DFT results

Task: estimate the r2SCAN meta-GGA result for Mg4Sb2O9 (P-3c1, #165).
Answer: CBM effective mass 0.39 m_0

Q: What does r2SCAN meta-GGA give for GaAlSiO4 (Pna21)?
A: The theoretical density is 3.11 g cm⁻³, the ΔE vs. competing phases is 117 meV atom⁻¹ and the E_coh is 5.82 eV per atom.

Q: What does r2SCAN+rVV10 give for VOF2 (Cc, #9)?
A: The calculated band-gap energy is 1.53 eV.

Q: What does DFT (PBEsol) give for HfSiC2 (P-4m2, #115)?
A: The frequency of the lowest Γ-point optical mode (negative values denote imaginary frequencies) is 210.3 cm-1.